Calculated properties

Calculations on scheelite LuNbO4 in I41/a with HSE06 hybrid DFT yield a formation energy from the elements of -3.3 eV per atom.
With r2SCAN+rVV10, we obtain for Na2ReBr6 (sodium hexabromorhenate) in R-3 a formation energy from the elements of -1.0 eV per atom.
Calculations on BaSr2F8 in Immm with r2SCAN meta-GGA yield a formation energy from the elements of -3.4 eV per atom.
Calculations on Rb3TlBr4 in I4/mmm with r2SCAN+rVV10 yield a formation energy from the elements of -1.7 eV per atom.
With r2SCAN+U, we obtain for MnGe2O6 in C2/c a formation energy from the elements of -1.8 eV per atom.
Calculations on Ca2Pt2Al in Immm with r2SCAN meta-GGA yield a formation energy from the elements of -1.1 eV per atom.
With SOGGA, we obtain for MgLa2N2 in I4/mmm a formation energy from the elements of -1.1 eV per atom.
Calculations on Gd3AlTa12O36 in Cm with r2SCAN meta-GGA yield a formation energy from the elements of -3.2 eV per atom.
Calculations on La4CO3 in Cmmm with r2SCAN meta-GGA yield a formation energy from the elements of -2.4 eV per atom.
Calculations on ordered CdTe0.2Se0.8 in I-4m2 with r2SCAN meta-GGA yield a formation energy from the elements of -0.7 eV per atom.
With r2SCAN meta-GGA, we obtain for RbLiHgTe2 in I-4m2 a formation energy from the elements of -0.9 eV per atom.
Calculations on ordered ZnTe0.25Se0.75 in P-43m with r2SCAN meta-GGA yield a formation energy from the elements of -0.8 eV per atom.
Calculations on NiAs-type PtSn with HSE06, corrected for spin-orbit coupling yield a formation energy from the elements of -0.7 eV per atom. In experiments on it, the formation enthalpy is -117 kJ/mol (NiAs type, 298 K).
With r2SCAN meta-GGA, we obtain for MgZrNi in Cmcm a formation energy from the elements of -0.3 eV per atom.
With DFT (PBEsol), we obtain for Li4SrSb2 in R-3m a formation energy from the elements of -0.8 eV per atom.
With HSE06 hybrid DFT, we obtain for RuAu3Al4 in P4/mmm a formation energy from the elements of -0.4 eV per atom.